DFT results

| crystal | symmetry | method | 3d orbital population per Ti atom (occupied states) | occupied Ti 3d band center relative to the Fermi level [eV] | 5d orbital population per Ir atom (occupied states) | occupied Ir 5d band center relative to the Fermi level [eV] | 3d orbital population per Cu atom (occupied states) | occupied Cu 3d band center relative to the Fermi level [eV] |
|---|---|---|---|---|---|---|---|---|
| Ti5Ir4Cu | P4/mmm | r²SCAN | 2.9 | -2.91 | 8.0 | -3.97 | 9.6 | -3.36 |